Computed values

compound	symmetry	theory	remark	result
Sr$_5$Sn$_3$	I4/mcm	r2SCAN meta-GGA	-	cell volume (32 atoms) 1218 Å³
HfSc3	P-6m2	RPBE	-	cell volume (4 atoms) 99.08 Å³
CuMg$_2$InSe$_4$	I-42m	r²SCANh	-	cell volume 405.6 Å³; number of formula units Z 2
SnZn$_2$O$_3$	I4/mmm	SevenNet-l3i5 (machine-learned potential)	-	cell volume 152.3 Å³; number of atoms in the cell 12
chalcopyrite AgAlSe$_2$	-	r²SCAN+rVV10	-	cell volume (Z = 4) 388.3 Å³
Dy$_3$Fe$_4$Ni$_9$B$_2$	P6/mmm	GGA-PBE	-	cell volume (Z = 1) 235.1 Å³
Fe$_2$CeSi$_2$	I4/mmm	r2SCAN meta-GGA	-	cell volume (10 atoms) 161.3 Å³
SnTa$_2$O$_6$	R3m	r2SCAN meta-GGA	-	cell volume (hexagonal axes) 1105 Å³; number of atoms in the cell 81; volume per atom 13.64 Å³
Sc$_3$TiGa$_2$Co$_6$	Immm	r2SCAN meta-GGA	doubtful: the cells may be in different spin or electronic states, so their differences needn't come from the stated change	cell volume 317.0 Å³; number of formula units Z 2
LiNd$_2$HO$_3$	Immm	r2SCAN meta-GGA	-	cell volume 162.8 Å³; number of formula units Z 2; volume per atom 11.63 Å³
Al$_7$P$_3$Sb$_4$	R3m	PET-MAD-S 1.6+D3(BJ) (machine-learned potential)	-	cell volume (hexagonal axes) 1053 Å³; number of formula units Z 3
Sc$_2$ICl$_2$	C2/m	r²SCAN+rVV10	-	cell volume 514.6 Å³; number of formula units Z 4; volume per atom 25.73 Å³